First-principles data

* K₂TeI₂Cl₄ (I4/m): r²SCAN+rVV10 energy above hull 20 meV/atom, cohesive energy 2.67 eV/atom, density 3.37 g/cm³, formation energy with spin-orbit coupling -1.277 eV/atom
* Fe₂ZnK₃F₉ (C2): r²SCAN+U shifted to the HSE06 gap refractive index at long wavelengths 1.50, electronic permittivity 2.25, refractive index at 589 nm 1.51, birefringence at long wavelengths 0.001, birefringence at 589 nm 0.001, Abbe number 71
* glassy 49.3In₂O₃-34.3SnO₂-16.4HfO₂ (mol%): DFT (r2SCAN) (remark: a learned potential made the glass) static dielectric constant 15.980
* In3Al3NP5 (P3m1), at 4.5 GPa: GFN1-xTB (tight binding) lowest optical phonon at the zone centre (negative if imaginary) 22.87 cm⁻¹
* Ru₂CaSb₃ (Cmcm): DFT (r2SCAN) field gradient Vzz (Ca) 0.47 ×10²¹ V/m², field gradient's asymmetry (Ca) 0.32, quadrupole coupling size (Ca) 0.462 MHz, highest NQR line (Ca) 0.098 MHz
* hexagonal tungsten monocarbide (P-6m2), +1.5% biaxial strain parallel to (11-20), zero out-of-plane strain: r²SCAN+SOC density of states within about 0.2 eV of the Fermi level 0.127 states/eV per atom, energy relative to the unstrained cell 14.68 meV/atom, mean in-plane stress, positive in tension 14.58 GPa
* Ca₂Ba₂As₂O (I4/mmm), CB electrons: r²SCAN with spin–orbit coupling (remark: The undoped crystal's own electrons and holes change the coefficient by 10 μV/K or more up to 10¹⁸ per cm³ at 900 K, and the second set's often at heavier doping and lower temperature too. Those values hang on the gap, and on giving electrons and holes the same relaxation time. r2SCAN usually makes a gap too narrow. HSE06 gives these bands a gap of 0.97 eV) Seebeck coefficient at 900 K (doping 1e+18 per cm³) -376 μV/K, Seebeck coefficient at 900 K (doping 1e+19 per cm³) -310 μV/K, Seebeck coefficient at 900 K (doping 1e+20 per cm³) -141 μV/K
* Ru₅VNb₂ (Pbam): DFT (r2SCAN) formation energy -0.31 eV per atom
* Ba2YInS5 (Cmc21), at 300 K: r²SCAN+rVV10 lattice thermal conductivity 2.2 W/(m K), isotopically pure lattice thermal conductivity 2.2 W/(m K), lattice thermal conductivity in 100 nm grains 1.6 W/(m K), lattice thermal diffusivity 1.5 mm²/s, isochoric heat capacity 1.46 MJ/(m³ K), heat capacity weighted anharmonic linewidth percent of frequency 1.7
* Cu3PTe4 (P-43m): MACE-MPA-0 (machine-learned potential) formation energy -0.02 eV per atom
* CdV₂Cl₆ (C2/m): SOGGA (remark: not the ground state; doubtful: it includes the strain energy of another functional's geometry) formation energy -1.09 eV per atom
* YIr4B4 (P42/n): DFT (r2SCAN) shear modulus 52 GPa
* AgZn2GaS4 (I-42m): hybrid DFT (HSE06) magnetic moment 0.00 μB per atom
* Sb₄O₅Cl₂ (P2₁/c), CB electrons: r²SCAN with spin–orbit coupling Seebeck coefficient at 300 K (doping 1e+18 per cm³) -518 μV/K, Seebeck coefficient at 300 K (doping 1e+19 per cm³) -324 μV/K, Seebeck coefficient at 300 K (doping 1e+20 per cm³) -155 μV/K, Seebeck coefficient at 300 K (doping 1e+21 per cm³) -55 μV/K
* AlSb/Ga₀.₃₇₅Al₀.₆₂₅Sb heterojunction (substrate: AlSb(001)): HSE06 with spin–orbit coupling electron barrier from the first layer into the second -0.064 eV, hole barrier from the first layer into the second -0.192 eV, calculated first layer's gap 1.543 eV, calculated second layer's gap 1.286 eV
* Zn₆Ag₅Y₃ (Immm): DFT (r2SCAN) plasma frequency 4.08 eV, rms Fermi velocity 5.34 ×10⁵ m/s, resistivity times mean free path 16.8 ×10⁻¹⁶ Ω m², lowest plasma frequency 3.24 eV, highest plasma frequency 4.89 eV, resistivity times mean free path along best axis 12.0 ×10⁻¹⁶ Ω m²
* Cs₂TeS₄ (C2/m): r²SCAN+rVV10 field gradient Vzz (S) 22.9 ×10²¹ V/m², field gradient's asymmetry (S) 0.69, quadrupole coupling size (S) 38.4 MHz, highest NQR line (S) 20.7 MHz
* Mg2AuSn (P4/mmm): DFT (r2SCAN) states at the Fermi level 0.32 per eV per atom
* Fe₄HfSi₂ (Pnnm): DFT (r2SCAN) resistivity times mean free path along worst axis 67.0 ×10⁻¹⁶ Ω m²
* UCe₂Rb₃Te₆ (C2/m): hybrid DFT (HSE06) calculated least direct gap 1.57 eV
* Co₄Ce₂GeP₃ (P-4m2): DFT (r2SCAN) field gradient Vzz (Ge) -11.3 ×10²¹ V/m², field gradient's asymmetry (Ge) 0.00, quadrupole coupling size (Ge) 53.5 MHz, highest NQR line (Ge) 8.92 MHz
* V₂PtSrO₈ (P-3m1): r²SCAN shifted to the HSE06 gap onset of direct absorption at 1 per μm 3.58 eV, calculated onset above band gap 0.16 eV, onset of direct absorption at 10 per μm 3.58 eV, direct absorption at 589 nm 0.00 per μm, efficiency of an ideal solar cell 0.5 μm thick by direct absorption 0.9 %
* TiCr₄CuSe₈ (F-43m): r²SCAN+U (remark: without LO-TO splitting) highest zone-center phonon 283 cm⁻¹
* AlRhSc₄ (F-43m): DFT (r2SCAN) calculated band gap 0.00 eV
* AlGa₂AsTe₃ (Cm), (001)-oriented surface: DFT (r2SCAN) surface energy 0.37 J/m²
* glassy Si₀.₅₆Y₀.₄₄O₁.₁₄₅N₀.₄₂₃: hybrid DFT (HSE06) (remark: a learned potential made the glass) calculated gap with tail states 4.504 eV
* La6AlSb2, (10-10) film, about 7 Å thick (on the ordered crystal's own axes), with Nd for the outermost La: DFT (PBEsol) density of states within about 0.2 eV of the Fermi level 2.221 states/eV per atom, spin polarisation near the Fermi level 58.04 %, largest spin moment on one atom 3.691 μB
* InFe₂Sc₆ (Immm): DFT (r2SCAN) plasma frequency 1.56 eV, rms Fermi velocity 1.56 ×10⁵ m/s, resistivity times mean free path 36.4 ×10⁻¹⁶ Ω m², lowest plasma frequency 1.20 eV, highest plasma frequency 1.83 eV, resistivity times mean free path along best axis 28.4 ×10⁻¹⁶ Ω m²
* AlWV₁₄ (Cmmm): DFT (r2SCAN) states at the Fermi level 1.00 per eV per atom
* CoPS (Pmn21): DFT (r2SCAN) lowest optical phonon at the zone centre (negative if imaginary) 204.6 cm⁻¹
* AgScSe2 (P-3m1): HSE06 with spin–orbit coupling undoped conductivity over relaxation time (a, 900 K) 0.0018 ×10¹⁸ per Ω m s, undoped conductivity over relaxation time (c, 900 K) 0.00092 ×10¹⁸ per Ω m s
* ScInSe3 (Cmc21): r²SCAN with spin–orbit coupling (remark: The undoped crystal's own electrons and holes change the coefficient by 10 μV/K or more up to 10¹⁹ per cm³ at 900 K, and the second set's often at heavier doping and lower temperature too. Those values hang on the gap, and on giving electrons and holes the same relaxation time. r2SCAN usually makes a gap too narrow. HSE06 gives these bands a gap of 1.29 eV) undoped carriers of each sign (600 K) 2.4e+16 per cm³, undoped carriers of each sign (900 K) 7.1e+17 per cm³